Crystal, Symmetry, Theory, Colour parameter L*, CIELAB red-green coordinate a*, Colour coordinate b*, C*
Sn₂Pt₅, P4/mmm, DFT-r2SCAN, 83, 3, -1, 3